When the 151Eu Mössbauer spectrum of Eu6PoO12 [R-3] is calculated with r²SCAN, the isomer shift against EuF3 (Eu) is 1.2 mm/s.
We ran r²SCAN on the 151Eu Mössbauer spectrum of EuAlTeO6 [P312] and found that its isomer shift against EuF3 (Eu) is 1.5 mm/s.
We ran r²SCAN+rVV10 on the 151Eu Mössbauer spectrum of barium europium mercury telluride BaEuHgTe3 [Cmcm] and found that its isomer shift against EuF3 (Eu) is -11.9 mm/s, its quadrupole coupling (Eu) is -3.83 mm/s, its field gradient Vzz (Eu) is -3.05 ×10²¹ V/m² and its field gradient's asymmetry (Eu) is 0.54.